Computed values

amorphous HfAl2O5, Cu on Hf's site, mean over sites by HSE06 hybrid DFT (remark: this method missed its lab check; a learned potential made the glass; only 3 of 6 sites gave a value) => vertical charge transition level above the VBM, charge -1 to 0 0.11 eV, EC − Et, vertical transition -1 → 0 5.76 eV
a-Si-N-O (40 at.% N and 20 at.% O, balance Si), C in an interstitial position, mean across sites by HSE06 hybrid DFT (remark: this method missed its lab check in oxides; a learned potential made the glass) => vertical charge transition level above the VBM, charge 0 to -1 4.18 eV, EC − Et, vertical transition 0 → -1 0.50 eV, vertical charge transition level above the VBM, charge -1 to 0 1.49 eV, EC − Et, vertical transition -1 → 0 3.19 eV, vertical charge transition level above the VBM, charge -2 to -1 1.99 eV, EC − Et, vertical transition -2 → -1 2.67 eV
a-O-Ta (28.6 at.% Ta, balance O), Re atom occupying a Ta site, mean across sites by HSE06 hybrid DFT (remark: this method missed its lab check; a learned potential made the glass) => vertical charge transition level above the VBM, charge -2 to -1 2.94 eV, EC − Et, vertical transition -2 → -1 1.94 eV